Simulation summary

rhombohedral Sn3TeS8 (R-3m, rhombohedral); r2SCAN + SOC (remark: The undoped crystal's own electrons and holes change the coefficient by 10 μV/K or more up to 10¹⁹ per cm³ at 600 K and up to 10¹⁹ at 900 K, and the second set's often at heavier doping and lower temperature too. Those values, of which some even have their sign reversed, hang on the gap, and on giving electrons and holes the same relaxation time. r2SCAN usually makes a gap too narrow. HSE06 gives these bands a gap of 0.96 eV); 300 K conductivity-to-relaxation-time ratio (undoped): 9.9e-05 ×10¹⁸ per Ω m s; 600 K conductivity-to-relaxation-time ratio (undoped): 0.056 ×10¹⁸ per Ω m s; 900 K conductivity-to-relaxation-time ratio (undoped): 0.56 ×10¹⁸ per Ω m s
Eu2VO4 (C2/m); r2SCAN+U; principal component of the electric field gradient at the vanadium site: -1.01 ×10²¹ V/m²; EFG asymmetry parameter η at the V site: 0.84; V quadrupolar coupling constant CQ (absolute value): 1.27 MHz; highest ν_NQR(V): 0.252 MHz
2H-WS2 (P63/mmc), Sb on S's site, in the growth that favours it most; r2SCAN+rVV10 with HSE06 band edges; formation energy at the VBM for charge state 0: 1.68 eV; formation energy at the VBM for charge state -1: 1.77 eV
trigonal Li2CeCl6 (P-31c, trigonal); r2SCAN+rVV10 shifted to the HSE06 gap; refractive index in the long-wavelength limit: 1.86; ion-clamped dielectric constant: 3.45; index of refraction at 589 nm: 1.93; optical anisotropy Δn in the long-wavelength limit: 0.073; birefringence value (Δn) at λ = 589 nm: 0.090; Vd: 13